Cs2Pb2STe2 (space group C2/m) by GGA-PBEsol -> unit cell volume (14 atoms) 595.9 Å³
CsRb2RuCl6 (space group R-3m) by r2SCAN+rVV10 -> volume of the unit cell (hexagonal axes, 60 atoms) 2092 Å³
Mg3Rh4Sn (space group R-3m) by r²SCAN -> volume of the unit cell (hexagonal axes) 363.4 Å³, number of atoms in the cell 24, volume per atom 15.14 Å³
ScFeIrRh (space group F-43m) by GGA-PBEsol -> unit-cell volume 233.3 Å³, number of formula units Z 4
Ta2V4N3 (space group C2/m) by HSE -> unit cell volume (Z = 2) 201.3 Å³
YSi2NbO8 (space group I-4) by GGA-PBE -> unit-cell volume 245.1 Å³, number of formula units Z 2, volume per atom 10.21 Å³
Y2SnMoO8 (space group I-4) by GGA-PBEsol -> volume of the conventional unit cell (24 atoms) 294.9 Å³
quartz (SiO2) (space group P3121) by r²SCAN -> conventional cell volume (9 atoms) 113.6 Å³
Sc2Ta2C3N (space group R-3m) by r²SCAN -> unit-cell volume (hexagonal axes) 275.0 Å³, number of formula units Z 3
Cu2GeSSe2 (space group Cmc21) by HISS -> volume of the unit cell (Z = 4) 491.6 Å³
GeTa2O7 (space group Pnna) by r2SCAN+rVV10 -> unit-cell volume (40 atoms) 437.2 Å³
TiCoPtAl (space group I-4m2) by EAM (force field) (remark: doubtful: it relaxed to a cell whose proportions differ from the given one's by over 8%) -> unit cell volume 117.3 Å³, number of atoms in the cell 8
LiF (space group P63mc) by r²SCAN -> unit cell volume 78.88 Å³, number of atoms in the cell 8
Co3Al2VO8 (space group R-3m) by PBE+U -> unit cell volume (hexagonal axes) 430.1 Å³, number of atoms in the cell 42
RbScS2 (space group P63/mmc) by r²SCAN -> volume of the conventional unit cell (Z = 2) 194.6 Å³
CsAsH (space group C2/m) by GGA-PBEsol -> cell volume V 328.4 Å³, number of atoms in the cell 12
PtAg2Au9 (space group P4/mmm) by r²SCAN -> unit cell volume (Z = 1) 207.2 Å³
ZnWO4 (space group P2/c) by r²SCAN -> conventional cell volume 132.4 Å³, number of atoms in the cell 12
Rb2PdO2 (space group Cmc21) by HSE -> unit cell volume (Z = 4) 368.9 Å³, volume per atom 18.44 Å³
PrOs4B4 (space group P42/nmc) by GGA-PBE -> conventional cell volume 221.9 Å³, number of atoms in the cell 18, volume per atom 12.33 Å³
DyCuAl3 (space group I4mm) by r²SCAN -> conventional cell volume (Z = 2) 179.4 Å³, volume per atom 17.94 Å³
ZnBeSe2 (space group Pca21) by r²SCAN -> unit-cell volume (Z = 4) 316.8 Å³
hexagonal close-packed Zn by SevenNet-l3i5 (machine-learned potential) -> unit cell volume (2 atoms) 30.96 Å³
Mn2TeCl2 (space group P63/mmc) by r2SCAN+rVV10 -> unit cell volume (Z = 2) 234.3 Å³